r²SCAN+U gives the (103) surface of Ti2O3 in Immm (ending in TiO over O) a surface energy of 1.12 J/m2.
DFT-r2SCAN predicts that the CoPdScSn(112) surface in P4/nmm, tetragonal has a surface energy of 1.46 J/m2.